At the PBEsol level, orthorhombic yttrium trifluoride in Pnma shows a calculated min. direct gap of 7.91 eV.

At the r2SCAN level, tetragonal palladium gold telluride (Pd7AuTe2) in I4/mmm shows a single-crystal elastic constant C11 of 145 GPa, a single-crystal elastic constant C12 of 129 GPa, a single-crystal elastic constant C13 of 128 GPa, a single-crystal elastic constant C33 of 163 GPa, a single-crystal elastic constant C44 of 47.7 GPa and a single-crystal elastic constant C66 of 36.7 GPa.

At the r2SCAN level, RuIrO4 in I41md shows a site-averaged Ru spin moment (incl. induced contributions) of 0.57 μB.

At the r2SCAN level, Cs2Sr2SbAsO6 in P21 shows an E_f of -2.1 eV atom⁻¹.

According to r2SCAN, tetragonal Ta3Ru2Rh intermetallic in P4/mmm has a closest Ta–Ru contact distance of 2.66 Å and a closest Ta–Rh contact distance of 2.81 Å.

According to PET-OMat-S (machine-learned potential), trigonal barium lanthanum selenide (BaLa2Se3) in P-3m1 has a lowest Γ-point phonon frequency excluding acoustic modes (imaginary reported as negative) of 70.26 cm-1.

At the HSE12s level, a substitutional In impurity at the Ag site in orthorhombic Ti3AgCu4 intermetallic in Pmm2 (1 in every 4 substituted) shows a density of states within about 0.4 eV of the Fermi energy of 0.570 states/eV per atom.

According to r2SCAN+SOC, Mg4IrPtSi2 in P-6m2 has a density of states within about 0.2 eV of the Fermi energy of 0.152 states/eV per atom.

At the HSE06 + spin-orbit coupling level, positive charge carriers (holes) in trigonal lanthanum gallium aluminum oxide (La3Ga2AlO9) in P-3m1 shows a thermoelectric power (TEP) at 300 K with doping of 1e+18 per cubic centimetre of 726 uV/K, a thermoelectric power (TEP) at 300 K with doping of 1e+19 per cubic centimetre of 528 uV/K, a thermoelectric power (TEP) at 300 K with doping of 1e+20 per cubic centimetre of 334 uV/K and a thermoelectric power (TEP) at 300 K with doping of 1e+21 per cubic centimetre of 161 uV/K.

According to r2SCAN, a dilute solid solution of nickel in stannite Cu2HgSnSe4 (remark: it replaces Hg) has a solution energy referenced to the solute chemical potential at saturation of 0.44 eV, a ΔV of -18.3 Å³ per solute atom and a magnetic moment of the solute atom of 1.2 μB.

At the HSE06 level, a Sr–H defect pair (Sr_{Hf}–H_{i}) in HZO in Pc (ordered alloy) (remark: the host may rearrange around Sr_Hf–H_i(+1)) shows a binding energy E_b (energy released on pairing) for (Sr_{Hf}–H_{i})^{•} from Sr_{Hf}^{×} + H_{i}^{•} of 0.30 eV.

At the r2SCAN level, tetragonal zirconium tantalum oxide (ZrTaO4) in I41md shows a ⟨V_Bader⟩(Zr) of 10.7 Å3, a ⟨V_Bader⟩(Ta) of 9.9 Å3 and a ⟨V_Bader⟩(O) of 13.3 Å3.